Calculated properties

Compound	Symmetry	System	expt.	Method	Remark	Result
PrAgAs₂	Pnma, #62	-	-	DFT (r2SCAN)	-	unscreened free-carrier plasma energy ħω_p 2.26 eV; minimum unscreened ħω_p over polarizations 0.73 eV; lowest-energy plasmon 14.18 eV; fraction of incident sunlight absorbed by an opaque specimen 54 %; visible transmittance T_vis at a film thickness of 10 nm 26 %; bandwidth of hyperbolic dispersion 0.10 eV
PtIn₈(PF₆)₇F₆	P1, #1	(001) facet	-	DFT (r2SCAN)	perhaps lowered by a distortion	surface energy γ 0.1 J/m2
Sr₃MgZn₃	Cmcm, #63	-	-	DFT (r2SCAN)	-	mean Bader atomic volume of strontium 23.8 Å3; mean Bader atomic volume of magnesium 21.0 Å3; mean Bader atomic volume of zinc 38.2 Å3
Y₅Al	C2/m, #12	-	-	DFT (r2SCAN)	-	elastic stiffness constant C11 80.0 GPa; elastic stiffness constant C12 32.5 GPa; elastic stiffness constant C13 19.9 GPa; elastic stiffness constant C22 79.9 GPa; elastic stiffness constant C23 34.2 GPa; elastic stiffness constant C33 71.9 GPa
Pt₃Ag₂Cu₂	C2/m, #12	-	-	DFT (PBEsol)	-	θD from elastic constants 255.4 K
Sc₃Hf₅N₈	R-3m, #166	-	-	DFT (r2SCAN)	-	elastic stiffness constant C11 498 GPa; elastic stiffness constant C12 125 GPa; elastic stiffness constant C13 140 GPa; elastic stiffness constant C33 482 GPa; elastic stiffness constant C44 198 GPa; elastic stiffness constant C14 -17.9 GPa
Cr₂NiAg	P4/mmm, #123	-	-	DFT (LDA)	-	heat of formation 0.4 eV atom⁻¹
Na₆SnCl₈	Fm-3m, #225	-	-	r2SCAN+rVV10	-	calculated direct band gap 3.91 eV; calculated band gap including spin-orbit coupling 3.69 eV
IrZn2	Cmcm	-	-	DFT (r2SCAN)	-	Zn–Zn nearest-neighbor distance 2.61 Å; shortest Ir–Zn bond length 2.62 Å
lithium niobate-type MgTiO₃	-	-1% strain applied along the [11-20] axis	unstrained MgTiO3 (geikielite (hexagonal), R-3): refractive index = 2.19 (mean index)	DFT (r2SCAN)	-	lowest zone-centre optic mode frequency (negative when imaginary) 251.1 cm-1; average ε∞ 4.690; zero-frequency electronic refractive index (directional average) 2.166
Ag2GeO3	P212121	electrons	-	HSE06+SOC	-	thermoelectric power at 900 K and a carrier density of 1e+18 cm⁻³ -517 uV/K; thermoelectric power at 900 K and a carrier density of 1e+19 cm⁻³ -322 uV/K; thermoelectric power at 900 K and a carrier density of 1e+20 cm⁻³ -143 uV/K
CoNi4	I4/m	-	-	EAM (force field)	-	Hill-averaged shear modulus GH 80.68 GPa; VRH-averaged elastic modulus E 210.5 GPa; single-crystal elastic constant C11 265.7 GPa; single-crystal elastic constant C12 122.7 GPa; single-crystal elastic constant C13 149.6 GPa; single-crystal elastic constant C33 239.2 GPa
Ba2AmMoO6	C2/m	-	-	r2SCAN+U	-	mean Bader atomic volume of barium 23.1 Å3; mean Bader atomic volume of americium 16.3 Å3; mean Bader atomic volume of molybdenum 9.5 Å3; mean Bader atomic volume of oxygen 13.6 Å3
ferroelectric CsH₂PO₄	-	p-type carriers	-	HSE06+SOC	The holes are so heavy that they may hop rather than move in bands, which the calculation assumes	thermoelectric power at 600 K and a carrier density of 1e+18 cm⁻³ 800 uV/K; thermoelectric power at 600 K and a carrier density of 1e+19 cm⁻³ 601 uV/K; thermoelectric power at 600 K and a carrier density of 1e+20 cm⁻³ 402 uV/K; thermoelectric power at 600 K and a carrier density of 1e+21 cm⁻³ 202 uV/K
Ni₃PdCu₈Si₄	Immm, #71	-	-	PET-OMat-S (machine-learned potential)	-	Hill-averaged shear modulus GH 31.59 GPa; VRH-averaged elastic modulus E 88.84 GPa; highest Γ-point phonon frequency of the simulation cell 293.9 cm-1; mixing energy relative to NiCu₂Si and PdCu₂Si in the I4/mmm structure 5.131 meV atom⁻¹; VRH Poisson's ratio 0.406; longitudinal wave velocity of the polycrystalline aggregate 5.026 km/s
ZnNi₉O₁₀	P-1, #2	-	-	r2SCAN+U	-	valence band edge splitting ΔEv between spin channels 0.27 eV; fully spin-polarised energy range at the bottom of the conduction band 0.05 eV
NbCuNi	Pma2, #28	-	-	HISS	-	electronic DOS in a window of about ±0.4 eV centered on the Fermi energy 0.911 states/eV per atom
WB₂(0001)/RuTe₂(111) junction	-	-	-	r2SCAN+rVV10	-	minimum atom–atom distance between film and substrate 2.64 Å; interface dipole Δ 0.106 eV
Au₂Ga₂Bi	I4/mmm, #139	-	-	DFT (r2SCAN)	-	λ at the reflectance dip 460 nm; reflectance at the dip minimum 70 %
TaNb₂As	I-4, #82	-	-	DFT (r2SCAN)	-	elastic stiffness constant C11 282 GPa; elastic stiffness constant C12 173 GPa; elastic stiffness constant C13 146 GPa; elastic stiffness constant C33 330 GPa; elastic stiffness constant C44 70.8 GPa; elastic stiffness constant C66 113 GPa
C₃H₃F₃N₄	P2₁/c, #14	-	-	r2SCAN+rVV10	-	shortest H–N bond length 1.01 Å; shortest C–N bond length 1.31 Å; shortest C–F bond length 1.34 Å
Cd₅Be₂O₇	Cc, #9	-	-	DFT (r2SCAN)	-	net spin moment 0.0 μB/atom
KAlTe2	I4/mcm	at 600 K	-	r2SCAN+rVV10	-	50% thermal conductivity accumulation frequency at 100 nm grain size 52 cm-1; 90% thermal conductivity accumulation frequency at 100 nm grain size 298 cm-1
Eu₂O₂(SO₄)	C2/c, #15	-	-	HSE06+D3	-	calculated energy band gap 3.1 eV